First-principles data

r2SCAN predicts that MgNiAl3 (Pnma) has a 3d-projected local density of states at the Fermi level per eV per nickel atom of 0.26 and a 3p-projected local density of states at the Fermi level per eV per aluminum atom of 0.26.

r2SCAN+rVV10 gives C7H10NO6P (P-1) an average electron effective mass of 4.30 mₑ.

r2SCAN gives a $\mathrm{V_{Rh}}$ (q = 0) center in cubic Nb$_6$FeRh (#200) a vacancy-induced change in total magnetic moment of 0.00 Bohr magnetons.

r2SCAN gives YTaB4 (P6/mmm) a λ$_e$-ph of 0.21, a relative contribution of the three lowest phonon branches to λ of 32 %, a superconducting critical temperature T$_c$ of 0.00 K, a T$_c$ (anisotropic) of 0.00 K, a renormalized Sommerfeld coefficient γ$_0$(1 + λ$_{ep}$) of 2.4 mJ/(K² mol of formula units) and a DOS at E$_F$ summed over both spin channels of 0.14 per eV per atom.

r2SCAN predicts that RuSbO4 (P2/c, no. 13) has an average spin moment per Ru atom including induced moments of 1 Bohr magnetons.

r2SCAN+rVV10 predicts that rhombohedral Bi$_{10}$Te$_3$(10-113) (#166) (Bi$_{10}$Te$_3$ termination above Bi$_{10}$Te$_3$) has a surface energy σ of 0.46 J m-2.

r2SCAN+U+rVV10 gives Ra2CuCl6 (P21/c) a net spin moment of 0.11 μ_B/atom.

r2SCAN + spin-orbit coupling predicts that monoclinic AsSeI (#14) has an intrinsic Seebeck coefficient at 900 K of -316 μV K⁻¹.

PBEsol gives rhombohedral La$_2$Ru$_3$Pt (#166) a C33 of 236.1 GPa, a C44 of 52.04 GPa, a Poisson's ratio from the Hill-averaged bulk and shear moduli of 0.390, a longitudinal sound velocity v$_l$ (polycrystalline) of 4.311 km s⁻¹, a polycrystalline transverse sound velocity of 1.830 km s⁻¹ and a Debye temperature from elastic constants of 232.8 K.

r2SCAN predicts that orthorhombic ordered MgIn$_{0.5}$Ga$_{2.5}$ (#55) has a Re ε$_r$ at 633 nm wavelength of -43 and an imaginary dielectric function ε$_2$(633 nm) of 17.

r2SCAN gives tetragonal Ti$_2$PdAu (#123) a number of 3d electrons per titanium atom in filled states of 2.9, a centre of gravity of the occupied Ti 3d states with respect to the Fermi energy of -1.71 eV, a number of 4d electrons per palladium atom in filled states of 9.2, a centre of gravity of the occupied Pd 4d states with respect to the Fermi energy of -3.63 eV, a number of 5d electrons per gold atom in filled states of 9.5 and a centre of gravity of the occupied Au 5d states with respect to the Fermi energy of -5.55 eV.

r2SCAN gives tetragonal ordered Mg$_{2.5}$Zn$_{0.5}$Au$_2$ (#123) a number of 5d electrons per gold atom in filled states of 9.8, a centre of gravity of the occupied Au 5d states with respect to the Fermi energy of -5.11 eV, a number of 3d electrons per zinc atom in filled states of 10 and a centre of gravity of the occupied Zn 3d states with respect to the Fermi energy of -7.73 eV.

r2SCAN+rVV10 shifted to the HSE06 gap predicts that BeB2H6 (Ibam) has an energy at which direct absorption first reaches 1 per micrometre of 6.58 eV, a calculated optical absorption onset relative to E$_g$ of 0.07 eV, an energy at which direct absorption first reaches 10 per micrometre of 6.93 eV, an absorption coefficient at 589 nm from direct transitions of 0.00 per μm and an ideal PCE at 0.5 μm absorber thickness (direct transitions only) of 0.0 %.

r2SCAN+rVV10 shifted to the HSE06 gap gives triclinic C$_8$H$_{16}$CuN$_8$Ni (#2) an energy at which direct absorption first reaches 1 per micrometre of 4.59 eV, a calculated optical absorption onset relative to E$_g$ of 0.61 eV, an energy at which direct absorption first reaches 10 per micrometre of 5.48 eV, an absorption coefficient at 589 nm from direct transitions of 0.00 per μm and an ideal PCE at 0.5 μm absorber thickness (direct transitions only) of 0.0 %.

r2SCAN+rVV10 predicts that monoclinic RaSnS$_2$ (#14) has a formation energy per atom of -1.46 eV per atom.

r2SCAN predicts that TaVW14 (Cmmm) has a 5d-projected local density of states at the Fermi level per eV per tantalum atom of 0.23, a 3d-projected local density of states at the Fermi level per eV per vanadium atom of 0.47 and a 5d-projected local density of states at the Fermi level per eV per tungsten atom of 0.28.

r2SCAN predicts that rhombohedral AgCuF$_6$ (#148) has an electric field gradient (EFG) V$_{zz}$ at fluorine nuclei of 21.3 ×10²¹ V/m² and an asymmetry parameter η of the F EFG tensor of 0.32.

r2SCAN + spin-orbit coupling predicts that holes in tetragonal SrCu$_2$O$_2$ (#141) has a maximum S²σ/τ at 300 K of 7.9 ×10¹⁰ W/(m K² s), a maximum S²σ/τ at 600 K of 11 ×10¹⁰ W/(m K² s) and a maximum S²σ/τ at 900 K of 12 ×10¹⁰ W/(m K² s).

PET-OMat-S (machine-learned potential) gives TaMn4Al3 (P4/mmm) (remark: doubtful: the cell is unstable against strain in DFT) an incompressibility of 152 GPa.

r2SCAN predicts that hexagonal CaNiAl$_9$ (#194) has a phonon energy at 50% accumulation of the 77 K electrical resistivity of 11 meV.

HSE06+D3(BJ) gives monoclinic PtNiTe$_4$ (#10) an atomic volume of 22.1 A^3/atom.

r2SCAN+U gives monoclinic CsV$_3$O(PO$_4$)(P$_2$O$_7$)$_2$ (#8) an energy separation between the spin-up and spin-down valence band maxima of 1.28 eV and a conduction band edge splitting ΔE$_c$ between spin channels of 0.88 eV.

r2SCAN predicts that 6H-Ba$_3$InRu$_2$O$_9$ has an incompressibility of 134 GPa.

a dielectric-dependent hybrid + spin-orbit coupling predicts that Ba0.5Sr0.5HfO3/LaGa0.25Sc0.75O3 on Ba0.5Sr0.5HfO3(001) (remark: this method failed a lab check: barrier for electrons) has a conduction-band edge of LaGa$_{0.25}$Sc$_{0.75}$O$_3$ above that of Ba$_{0.5}$Sr$_{0.5}$HfO$_3$ of 0.688 eV.

r2SCAN predicts that wurtzite BP (+2.25% isotropic strain within the (11-20) plane) has a lowest q = 0 optical phonon frequency ν$_{opt}$ (minus sign if imaginary) of 226.2 cm-1.

r2SCAN predicts that T′-La$_2$PdO$_4$(1 0 3) (O termination above O and La) has a work function φ of 5.63 eV.

r2SCAN+rVV10 with HSE06 band edges predicts that a $\mathrm{Sn_{Sb}}$ center in cubic CsK$_2$Sb has a PL band width W(300 K) for hole capture by the -1 state of 0.28 eV.

r2SCAN predicts that Nb2V3Ge (P63/mmc) has a formation energy per atom of -0.28 eV per atom.

r2SCAN+rVV10 predicts that trigonal Pb$_5$Bi$_2$Se$_8$ (#164) has a number of 4p electrons per selenium atom in filled states of 4.6 and a VBM-referenced center of mass of the occupied Se 4p partial DOS of -2.48 eV.

r2SCAN predicts that a $\mathrm{Ge_{Al}}$ center in monoclinic Fe$_3$Ni$_4$Al (#12) (1 out of 4) has a substitution energy of 0.78 eV.

PET-OMAD-S (machine-learned potential) predicts that monoclinic K$_2$Tl$_3$InI$_6$ (#5) has a lowest q = 0 optical phonon frequency ν$_{opt}$ (minus sign if imaginary) of 19.00 cm-1.

r2SCAN+rVV10 gives rhombohedral CsNa$_2$PuI$_6$ (#146) an E_above_hull of 45 meV atom⁻¹, a cohesive energy E$_c$ of 3.03 eV per atom, a crystal density of 4.57 g cm⁻³ and a DFT+SOC formation energy of -1.460 eV per atom.